First-principles data

r2SCAN run on CaRu(PO4)2 in C2/m, No. 12 finished: out-of-plane hole effective mass (⊥ ab) = 6.2 m₀, hole mass along the b-axis = 7.6 m₀, m_h* along a = 24 m₀